| Compound | Symmetry | Theory | Remark | Wavenumber of the lowest-lying optical phonon at the Brillouin zone centre (negative if imaginary) [cm^-1] |
|---|---|---|---|---|
| PbRhSc | Pnma | MACE-MPA-0 (machine-learned potential) | - | 55.60 |
| InAl2AsSb2 | P3m1 | PET-MAD-S 1.6 (machine-learned potential) | - | 39.05 |
| ZrMoSi2C4 | P3m1 | MACE-MPA-0 (machine-learned potential) | doubtful: it relaxed to a cell whose proportions differ from the given one's by over 8% | 82.30 |
| L12 Ir₃Ta | - | LDA | - | 131.1 |